Simulation summary

r2SCAN+rVV10 predicts that Ge2Si3Se5 in #5 has a conventional cell volume (40 atoms) of 1008 Å³.

r2SCAN predicts that BaCaSn2Sb4 in #11 has a conventional cell volume (16 atoms) of 546.7 Å³.

r2SCAN predicts that NiCu2Zn3 in P4/mmm has a conventional cell volume of 73.01 Å³, a number of atoms in the cell of 6 and a volume per atom of 12.17 Å³.

PBE+D3(BJ) gives As3Al2B3N8 in #25 a conventional cell volume (Z = 1) of 183.9 Å³.